Computed values

AM05 predicts that BaSrO2 (P-6m2, #187) (ε_[11-20] = -2%, uniaxial) has an E(ε) − E(0) of 2.392 meV atom⁻¹ and a stress along the uniaxial loading direction (positive for tension) of -2.118 GPa. Stillinger-Weber (force field) gives zinc-blende CdS (ε_[110] = -2%, uniaxial) an E(ε) − E(0) of 3.342 meV atom⁻¹ and a stress along the uniaxial loading direction (positive for tension) of -2.170 GPa. GGA-PBEsol predicts that Zn4AsPN6 (Cm, #8) ((010) plane strained biaxially by -1%) has an E(ε) − E(0) of 2.378 meV atom⁻¹ and a mean biaxial stress (tension positive) of -3.510 GPa. PET-OMat-S+D3(BJ) (machine-learned potential) predicts that In2Al2P3As (R3m, #160) (ε_[0001] = -1%, uniaxial) has an E(ε) − E(0) of 0.951 meV atom⁻¹ and a stress along the uniaxial loading direction (positive for tension) of -1.255 GPa. GGA-PBEsol gives Cu2InAlS4 (I-42m) (-4.5% uniaxial strain along [001]) an E(ε) − E(0) of 6.499 meV atom⁻¹ and a stress along the uniaxial loading direction (positive for tension) of -2.277 GPa. OFR2 gives HfNb2N (P4/nmm, #129) (+3% equibiaxial strain in (001), other strain components zero) an E(ε) − E(0) of 34.98 meV atom⁻¹ and a mean biaxial stress (tension positive) of 11.93 GPa. GGA-PBEsol gives HgZn4SSe4 (R3m, #160) (+1% equibiaxial strain in (10-10), other strain components zero) an E(ε) − E(0) of 2.091 meV atom⁻¹ and a mean biaxial stress (tension positive) of 1.434 GPa. GGA-PBEsol predicts that In2Al2PAs3 (R3m, #160) ([1-100]–[11-20] shear strain: +3.38%) has an E(ε) − E(0) of 3.270 meV atom⁻¹ and a shear component of the stress tensor of 1.252 GPa. PET-MAD-S 1.6 (machine-learned potential) gives Pt (R-3m, #166) (+2% equibiaxial strain in (0001), other strain components zero) an E(ε) − E(0) of 18.26 meV atom⁻¹ and a mean biaxial stress (tension positive) of 8.951 GPa. SevenNet-l3i5+D3(BJ) (machine-learned potential) predicts that Ga2Al5P7 (R3m) (+1% uniaxial strain along [11-20]) has an E(ε) − E(0) of 0.708 meV atom⁻¹ and a stress along the uniaxial loading direction (positive for tension) of 1.122 GPa. GGA-PBEsol predicts that Zn7S3Te4 (Imm2) (+4.5% shear strain between [001] and [100]) has an E(ε) − E(0) of 5.532 meV atom⁻¹ and a shear component of the stress tensor of 1.648 GPa. MACE-MPA-0 (machine-learned potential) gives ScAl3N4 (R3m) (-1.5% biaxial strain in the (11-20) plane) an E(ε) − E(0) of 5.428 meV atom⁻¹ and a mean biaxial stress (tension positive) of -4.968 GPa. vdW-DF-C09 gives Al3PSb2 (I-4m2, #119) (+1% equibiaxial strain in (110), other strain components zero) an E(ε) − E(0) of 2.253 meV atom⁻¹ and a mean biaxial stress (tension positive) of 1.329 GPa. PET-OMat-S (machine-learned potential) gives In2AlAsSb2 (P3m1, #156) ((0001) plane strained biaxially by +1%) an E(ε) − E(0) of 1.788 meV atom⁻¹ and a mean biaxial stress (tension positive) of 0.887 GPa. r²SCAN predicts that orthorhombic-I ZrO2 (Pbca, #61) ([010]–[001] shear strain: +4.5%) has an E(ε) − E(0) of 9.104 meV atom⁻¹ and a shear component of the stress tensor of 5.676 GPa. CHGNet 0.3.0 (machine-learned potential) predicts that Cs2IrF6 (Fm-3m) (+3% biaxial strain in the (111) plane) has an E(ε) − E(0) of 1.745 meV atom⁻¹ and a mean biaxial stress (tension positive) of 0.405 GPa.